We ran HSE06 on the (100) monoclinic Ag4ZnIn2 surface (C2/m) (17.4 Å film) (remark: doubtful: it includes the strain energy of another functional's geometry) and found that its surface energy σ is 0.7 J/m^2. When the (110) cubic NiCuZnAl surface (F-43m) (6.1 Å film) is calculated with LDA (remark: doubtful: it includes the strain energy of another functional's geometry), the surface energy σ is 2.0 J/m^2. When the (312) surface of tetragonal Fe2B (I4/mcm) is calculated with r2SCAN, the surface energy σ is 2.7 J/m^2. We ran r2SCAN+rVV10 on the (100) monoclinic Re3Se4F surface (C2/m) and found that its surface energy σ is 0.4 J/m^2.